* MoMg3O6 (No. 146): derived from HSE06, and from the study of self-trapping (r²SCAN, with the carrier's self-interaction removed), with any spin-orbit correction theoretical bandgap with any SOC correction, minus the depth of the electron polaron level 2.27 eV
* AlVO4 (P3121): derived from HSE06, and from the study of self-trapping (r²SCAN, with the carrier's self-interaction removed), with any spin-orbit correction theoretical bandgap with any SOC correction, minus the depth of the electron polaron level 3.45 eV
* magnesium zirconium trioxide (No. 148): derived from HSE06, and from the study of self-trapping (r²SCAN, with the carrier's self-interaction removed), with any spin-orbit correction theoretical bandgap with any SOC correction, minus the depth of the electron polaron level 4.28 eV